crystal  space group  functional  magnetic moment [μB/formula unit]
trigonal Cu4HfO4  No. 164  r2SCAN  0.00
cubic Ta4Co2C  No. 227  r2SCAN  3.29
cubic TiCoNiAl  No. 216  LDA  0.00
monoclinic Ac4Cu3IrO12  No. 12  r2SCAN  4.0